Calculated properties

Task: estimate the DFT (r2SCAN) result for monoclinic ordered Sc3PTe0.5Se1.5 (space group No. 12).
Answer: electronic density of states at the Fermi level N(EF) 0.35 per eV per atom

Task: estimate the DFT (r2SCAN) result for MgAu2Zn (space group P63/mmc).
Answer: electronic density of states at the Fermi level N(EF) 0.34 per eV per atom

Task: estimate the DFT (r2SCAN) result for tetragonal CaPd2Ga2 (space group No. 129).
Answer: electronic density of states at the Fermi level N(EF) 0.52 per eV per atom

Task: estimate the DFT (r2SCAN) result for La2Ni4Ge3P (space group P-4m2).
Answer: electronic density of states at the Fermi level N(EF) 0.60 per eV per atom

Q: What does DFT (r2SCAN) give for orthorhombic Y5Ga2Sn2 (space group No. 64)?
A: The electronic density of states at the Fermi level N(EF) is 0.49 per eV per atom.

Q: What does DFT (r2SCAN) give for orthorhombic Ca3MnP3 (space group No. 44)?
A: The electronic density of states at the Fermi level N(EF) is 0.26 per eV per atom.

Q: What does DFT (r2SCAN) give for tetragonal LaMoRuP2 (space group No. 119)?
A: The electronic density of states at the Fermi level N(EF) is 0.65 per eV per atom.

Task: estimate the DFT (r2SCAN) result for La6Ga5Al (space group Immm).
Answer: electronic density of states at the Fermi level N(EF) 0.40 per eV per atom

Q: What does DFT (r2SCAN) give for orthorhombic Sc5ZrZn6 (space group No. 65)?
A: The electronic density of states at the Fermi level N(EF) is 0.67 per eV per atom.

Task: estimate the DFT (r2SCAN) result for cubic Ti3Ni (space group No. 223).
Answer: electronic density of states at the Fermi level N(EF) 0.88 per eV per atom

Task: estimate the DFT (r2SCAN) result for hexagonal CaLaNi4Sn2 (space group No. 187).
Answer: electronic density of states at the Fermi level N(EF) 0.62 per eV per atom

Q: What does DFT (r2SCAN) give for tetragonal Sc4Mg (space group No. 87)?
A: The electronic density of states at the Fermi level N(EF) is 0.87 per eV per atom.

Task: estimate the DFT (r2SCAN) result for orthorhombic V3Rh4Pd (space group No. 51).
Answer: electronic density of states at the Fermi level N(EF) 0.63 per eV per atom

Q: What does DFT (r2SCAN) give for tetragonal Zr3Mn2Au (space group No. 123)?
A: The electronic density of states at the Fermi level N(EF) is 0.70 per eV per atom.

Task: estimate the DFT (r2SCAN) result for orthorhombic Cr3NiB2 (space group No. 42).
Answer: electronic density of states at the Fermi level N(EF) 0.42 per eV per atom

Q: What does DFT (r2SCAN) give for orthorhombic Gd2CuSi3 (space group No. 69)?
A: The electronic density of states at the Fermi level N(EF) is 0.25 per eV per atom.